LiBiMgO4 [P4122] by r2SCAN+rVV10 => magnetic moment per formula unit 0.00 μB
Li2WO4·H2O [P21] by r2SCAN => net moment per formula unit 0.00 μB
HgBe<sub>14</sub>S<sub>15</sub> [#82] by r2SCAN => net moment per formula unit 0.00 μB
SrMgHg2 [P4/mmm] by r2SCAN => total spin moment 0.00 μB/formula unit
Sr<sub>2</sub>PtH<sub>2</sub>I<sub>2</sub> [#164] by r2SCAN+rVV10 => net moment 0.00 μB/formula unit
Ti2FeIr2CuGa2 [P-4m2] by r2SCAN => total magnetic moment 0.00 μB per formula unit
Ca2LaRuO6 [P-1, No. 2] by LDA (remark: other calculations of this phase find no net moment) => total magnetic moment 2.97 μB per formula unit
Fe<sub>2</sub>BP<sub>3</sub>O<sub>12</sub> [#176] by revPBE+D3 (remark: D3 may have made this false; in its own antiferromagnetic order) => total magnetic moment 0.00 μB/formula unit
MnIrCoPb [#44] by HSE12s (remark: another spin order may be lower) => magnetic moment 6.06 μB/formula unit
RhHg<sub>2</sub> [#123] by r2SCAN+rVV10 => net magnetic moment 0.00 μB/formula unit
MgSiF<sub>6</sub> [#148] by r2SCAN+rVV10 => magnetic moment 0.00 μB/formula unit
LaPu4S5 [C2/m] by r2SCAN => total spin moment 0.00 μB/formula unit